r2SCAN+rVV10 gives non-crystalline silicon aluminum boron oxynitride (Al/(Si+Al+B) = 0.24, B/(Si+Al+B) = 0.2, N/(N+O) = 0.49) (remark: a learned potential made the glass) a dens. of 2.629 g/cm^3, a tensile modulus of 136.249 GPa, an average cation coordination number of 3.816, an average nearest-neighbor bond length of 1.689 Å and a formation energy E_f of -1.929 eV/atom.

r2SCAN+D3(BJ) predicts that MgZn2Te3 [P-4m2] has an E_f of -0.69 eV/atom.

r²SCAN gives LaFeNiSi2 [I-4m2] an incompressibility of 111 GPa.

r2SCAN+U+rVV10 and HSE06 gives Co(AsF3)2(AsF6)2 [P21/c] an εs of 4.6.

r2SCAN+rVV10 gives La6BiSe3S2 [C2/m] a Vzz at the Bi nucleus of 2.42 ×10²¹ V/m², an EFG asymmetry parameter η at the Bi site of 0.66, a Bi NQCC (absolute value) of 24.7 MHz, a highest Bi NQR frequency of 3.97 MHz, a Vzz at the S nucleus of -0.68 ×10²¹ V/m² and an EFG asymmetry parameter η at the S site of 0.19.

r²SCAN predicts that BaAg4Sn [F-43m] has an average Bader volume of Ba of 24.1 Å3, an average Bader volume of Ag of 20.6 Å3 and an average Bader volume of Sn of 29.8 Å3.

r2SCAN+rVV10 gives Cs2CoNbS4 [P-1] an E_hull of 0.0 meV/atom, an E_coh of 4.48 eV/atom and a crystallographic density Dx of 3.77 g/cm^3.

r2SCAN+rVV10 predicts that EuIBr [Pnma] has a modulus of rigidity (G) of 16.6 GPa, a tensile modulus of 42.9 GPa, a Poisson ratio of 0.29, a crystallographic density Dx of 6.22 g/cm^3, a bulk modulus under hydrostatic loading of 34.8 GPa and a universal anisotropy of 0.68.

r²SCAN predicts that Fe3Al13 [R3c] has a mean atoms-in-molecules (AIM) charge on Fe of -5.00 e and a mean atoms-in-molecules (AIM) charge on Al of 1.15 e.

r2SCAN+rVV10 gives Ti(SeO3)2 [R3] an effective mass of conduction electrons within the a–b plane of 5.3 m0 and an electron effective mass along the c axis of 4.6 m0.

PET-OMAD-S (machine-learned potential) gives MgPd2Cu [P4/mmm] (remark: doubtful: it relaxed to a cell whose proportions differ from the given one's by over 8%) a frequency of the lowest Γ-point optical mode (negative values denote imaginary frequencies) of 114.2 cm^-1.

r²SCAN predicts that La2PtSn4 [Amm2] has a stiffness coefficient c44 of 35.9 GPa, a stiffness coefficient c55 of 38.7 GPa and a stiffness coefficient c66 of 39.0 GPa.

r²SCAN predicts that the titanium digermanide/gallium antimonide (110) interface has a specific interface energy γi of 1.11 J m-2.

r2SCAN+rVV10 with HSE06 band edges predicts that F on the Se site in 3R-molybdenum diselenide [R3m] (3a position (0, 0, 0.25), optimal growth conditions for forming this defect) has a defect formation energy at the valence band maximum (q = +1) of 0.76 eV, a defect formation energy at the valence band maximum (q = 0) of 1.53 eV and a defect formation energy at the valence band maximum (q = -1) of 2.81 eV.

HSE predicts that Ti4IrAu [P4/mmm] (remark: without LO-TO splitting) has a highest Γ-point phonon frequency of 365 cm^-1.

r2SCAN+U+rVV10 gives Cu4Ge3SiO12 [Pmm2] an E_hull of 46 meV/atom and a crystallographic density Dx of 4.98 g/cm^3.

r²SCAN gives Hf2AlGe4 [P-4m2] an Al NQCC (absolute value) of 0.500 MHz and a highest Al NQR frequency of 0.150 MHz.

r²SCAN predicts that Ta3Ru4Sn [Pmmm] has a Ta–Ru nearest-neighbor distance of 2.72 Å and a Ru–Sn nearest-neighbor distance of 2.75 Å.

r2SCAN+rVV10 gives LaCrC [P4/nmm] an imaginary part of the interband dielectric function at 3 eV of 12 and an imaginary part of the interband dielectric function at 5 eV of 10.

r²SCAN gives NaGaGe2O6 clinopyroxene (300 K) a lattice thermal conductivity of 3.7 W/(m·K), a lattice thermal conductivity κl in the absence of isotopic disorder of 3.7 W/(m·K), a lattice thermal conductivity κL for 100 nm grains of 2.9 W/(m·K), a phonon thermal diffusivity of 1.4 mm²/s, an isochoric heat capacity per unit volume of 2.69 MJ/(m³ K) and a mode-heat-capacity-weighted average anharmonic linewidth as a percentage of frequency of 2.9.

r2SCAN with HSE06 band edges predicts that a H interstitial in beryllium diphosphide (BeP2) [C2/c] (at the chemical potential limit most favorable to the defect) has a defect formation energy at the valence band maximum (q = +1) of 1.23 eV and a defect formation energy at the valence band maximum (q = -1) of 3.62 eV.

r²SCAN gives CaAg2V4O12 [P4/nbm] a V–O nearest-neighbor distance of 1.66 Å, an Ag–O nearest-neighbor distance of 2.36 Å and a Ca–O nearest-neighbor distance of 2.45 Å.

HISS gives Sr2NiCuAs2 [P-6m2] (same cell size and shape as Sr2NiCuP2) a calculated E_gap of 0.00 eV.

r²SCAN predicts that CaZn2As2 (0001) [P-3m1] has a surface energy per unit area of 0.51 J m-2.